Within r²SCAN, Sr2Pd4In5 (Fmmm) is found to have an E_above_hull of 100 meV per atom, an E_coh of 3.49 eV atom⁻¹, a N(E_F) of 0.52 per eV per atom, a band-structure Sommerfeld coefficient γ_band of 13.5 mJ/(mol K²) and a mass density of 7.51 g cm⁻³.